{"compound": "monoclinic ordered Cs0.5Na0.5NO3", "space_group": "C2/c", "method": "DFT (r2SCAN)", "quadrupole coupling size (Na) [MHz]": 0.528, "highest NQR line (Na) [MHz]": 0.267, "field gradient Vzz (N) [×10²¹ V/m²]": -0.25, "field gradient's asymmetry (N)": 0.35, "quadrupole coupling size (N) [MHz]": 0.124, "highest NQR line (N) [MHz]": 0.104}
{"compound": "rhombohedral FeCr2SnO6", "space_group": "R3", "method": "DFT (r2SCAN)", "density of states within about 0.2 eV of the Fermi level [states/eV per atom]": 0.495, "spin polarisation near the Fermi level [%]": 99.99, "largest spin moment on one atom [μB]": 3.564}
{"compound": "tetragonal TiCuGa2", "space_group": "P4/mmm", "method": "DFT (r2SCAN)", "states at the Fermi level per eV per atom of its element (Ti 3d)": 1.02, "states at the Fermi level per eV per atom of its element (Cu 3d)": 0.12, "states at the Fermi level per eV per atom of its element (Ga 4s)": 0.011, "states at the Fermi level per eV per atom of its element (Ga 4p)": 0.14}
{"compound": "monoclinic Al2O3(100)/cubic ZnS(110)", "method": "r²SCAN+rVV10", "work of separation [J/m²]": 0.327, "shortest distance across [Å]": 2.36, "interface dipole [eV]": 0.0536}
{"compound": "tetragonal Ba2Pd3ZnSb4", "space_group": "P-4m2", "method": "r²SCAN+rVV10", "wavelength (dip in reflectance) [nm]": 570, "reflectance (dip in reflectance) [%]": 34}
{"compound": "cubic MoSBr", "space_group": "F-43m", "system": "electrons", "method": "HSE06 with spin–orbit coupling", "highest power factor over relaxation time (300 K) [×10¹⁰ W/(m K² s)]": 10, "highest power factor over relaxation time (600 K) [×10¹⁰ W/(m K² s)]": 25, "highest power factor over relaxation time (900 K) [×10¹⁰ W/(m K² s)]": 36}
{"compound": "ZnCl2", "space_group": "P21/c", "method": "r²SCAN+rVV10", "nearest neighbours (Zn–Cl) [Å]": 2.27}
{"compound": "tetragonal TaAu3", "space_group": "P4/mmm", "method": "r²SCAN, for the best-conducting or the mean polarisation", "remark": "above a zero of ε1 at 2.72 eV that is too damped to count", "energy of the lowest plasmon for the best-conducting or the mean polarisation [eV]": 11.76}
{"compound": "(110) chalcopyrite In0.5Ga0.5P surface", "space_group": "I-42d", "method": "DFT (r2SCAN)", "surface energy [J/m²]": 0.79}
{"compound": "orthorhombic LaScO3", "space_group": "Pnma", "system": "Sc vacancy", "method": "r²SCAN with HSE06 band edges", "transition level above valence band (+3/+2) [eV]": 0.56, "transition level below conduction band (+3/+2) [eV]": 5.28, "transition level above valence band (+2/+1) [eV]": 0.82, "transition level below conduction band (+2/+1) [eV]": 5.02, "transition level above valence band (+1/-3) [eV]": 1.23, "transition level below conduction band (+1/-3) [eV]": 4.62}
{"compound": "Gd(HF)(BF4)2F", "space_group": "P21/m", "method": "DFT (r2SCAN)", "magnetic moment [μB per atom]": 0.00}
{"compound": "Sr4CaSi3", "space_group": "I4/mcm", "method": "DFT (r2SCAN)", "elastic constant (C11) [GPa]": 69.2, "elastic constant (C12) [GPa]": 22.1, "elastic constant (C13) [GPa]": 22.2, "elastic constant (C33) [GPa]": 55.5, "elastic constant (C44) [GPa]": 26.3, "elastic constant (C66) [GPa]": 38.3}